First-principles data

Crystal & Symmetry & Method & Result \\
\hline
FeMnS$_{3}$ & P2$_{1}$/m, #11 & PBEsol & unit-cell volume 142.8 Å³; number of atoms in the cell 10 \\
TaNbO$_{4}$ & Pmmm, #47 & PBEsol & unit-cell volume 140.1 Å³; number of formula units Z 2; volume per atom 11.67 Å³ \\